Computed values

CaO6PtSn2 (Cmmm), temperature: 300; r2SCAN; share of the heat-carrying phonons' scattering that is by four-phonon collisions at 300 K by the Boltzmann equation in r2SCAN: 5.4 %; free path beyond which half of the heat is carried at 300 K by the Boltzmann equation in r2SCAN: 92.0 nm